LDA gives VCo2Si2 [I4/mmm] a volume of the unit cell of 118.3 Å³ and a number of atoms in the cell of 10.
rVV10 gives GaAg6In [P4/mmm] a conventional cell volume of 149.5 Å³ and a number of formula units Z of 1.
r2SCAN+rVV10 gives fcc ruthenium a volume of the conventional unit cell of 53.78 Å³ and a number of atoms in the cell of 4.
PET-OMat-S (machine-learned potential) gives Al6Ni [R-3m] a unit-cell volume (hexagonal axes) of 320.4 Å³, a number of formula units Z of 3 and a volume per atom of 15.26 Å³.